{"compound": "HfPdSi", "space_group": "Pnma", "method": "DFT-PBEsol", "formation energy [eV per atom]": -1.0}